Computed values

orthorhombic lanthanum orthoborate / HSE06 with independent particles / Abbe number on HSE06's bands 58.4 / electronic permittivity by independent particles on HSE06's bands 3.29 / absorption coefficient at 193 nm on HSE06's bands 0 per μm
Tl2VF5 (P4/mmm) / HSE06 with independent particles / Abbe number on HSE06's bands 34.1 / electronic permittivity by independent particles on HSE06's bands 2.84 / absorption coefficient at 193 nm on HSE06's bands 29.00 per μm